crystal	space group	system	functional	remark	result
monoclinic HfO2	P21/c	Lu on Hf's site next to Mg on Hf's site	HSE	the host may rearrange around Lu_Hf–Mg_Hf(+2); shallow levels aren't counted	upper limit of the stable charge-state range 2 e
K2MgCdAs2	P-4m2	-	r²SCAN+rVV10	-	E_hull 0.0 meV atom⁻¹; cohesive energy per atom 2.56 eV per atom; theoretical density 3.80 g/cc